Task: estimate the r²SCAN with HSE06 band edges result for C(O) in CrVO4-type InPO₄ (Cmcm) (8f (0, 0.25, 0.06), growth conditions giving the lowest defect formation energy).
Answer: ΔHf (EF = E_VBM + Eg/2) 3.59 eV

Task: estimate the r²SCAN with HSE06 band edges result for Sb(Zn) in trirutile ZnSb₂O₆ (in the growth regime where the defect forms most readily) (remark: further charges may be stable).
Answer: ΔHf (EF = E_VBM + Eg/2) -2.14 eV

Task: estimate the r²SCAN with HSE06 band edges result for S(Zn) in ZnBe₂S₃ (Fdd2) (in the growth regime where the defect forms most readily).
Answer: ΔHf (EF = E_VBM + Eg/2) 2.69 eV

Q: What does r²SCAN with HSE06 band edges give for V(S) in Cu₂HgSiSe₃S (Cm) (in the growth regime where the defect forms most readily)?
A: The ΔHf (EF = E_VBM + Eg/2) is 1.20 eV.